Computed values

Q: What does r2SCAN+rVV10 give for CdAlAsSe (space group Pmm2)?
A: The mass per unit volume is 4.82 g/cm^3, the ΔE vs. competing phases is 63 meV/atom and the cohesion energy is 3.31 eV/atom.

Task: estimate the r2SCAN+rVV10 shifted to the HSE06 gap result for C13H13BrF3NO5 (space group P-1).
Answer: long-wavelength refractive index 1.66, electronic part of the relative permittivity (ε$_{el}$) 2.74, n at 589 nm 1.69, Δn(λ → ∞) 0.251, optical birefringence at 589 nm 0.290 and V-number 27

Task: estimate the r2SCAN+rVV10 result for KInSnCl6 (space group P312).
Answer: formation energy -1.55 eV/atom

Task: estimate the r2SCAN meta-GGA result for the (14-50) surface of Cs2Rb3NaTa2O8 (space group R3) (remark: perhaps lowered by a distortion).
Answer: γ$_{surf}$ 0.27 J/m^2

Q: What does r2SCAN meta-GGA give for the (100) face of BaPt$_{2}$Ga$_{2}$ (space group P2$_{1}$/c) (top layer Ga, then Pt and Ba)?
A: The γ$_{surf}$ is 1.02 J/m^2.

Task: estimate the r2SCAN meta-GGA result for Sc$_{4}$Ir$_{7}$Ga$_{6}$ (space group Im-3m).
Answer: d$_{NN}$(Ir–Ga) 2.51 Å and d$_{NN}$(Sc–Ir) 2.88 Å

Q: What does r2SCAN with HSE06 band edges give for a vacancy on the chromium sublattice (V$_\text{Cr}$) in AgBiCr$_{2}$O$_{8}$ (space group I-4) (Wyckoff position 2d (0, 0.5, 0.75), chemical potentials set by the host's decomposition products) (remark: By its imaginary polar vibration the perfect crystal would distort at 0 K, and these numbers are for the undistorted form)?
A: The formation energy E$_{f}$ of the defect with charge -5 for a Fermi level at the top of the valence band is 12.00 eV and the formation energy E$_{f}$ of the defect with charge -6 for a Fermi level at the top of the valence band is 13.13 eV.

Task: estimate the HSE06 hybrid DFT result for BaInPdCd (space group R3m).
Answer: elastic modulus C$_{13}$ 21.07 GPa, elastic modulus C$_{33}$ 46.76 GPa, elastic modulus C$_{44}$ 15.64 GPa, polycrystalline Poisson's ratio ν (Hill average) 0.304, longitudinal sound velocity v$_{l}$ (polycrystalline) 3.106 km/s and polycrystalline transverse sound velocity 1.648 km/s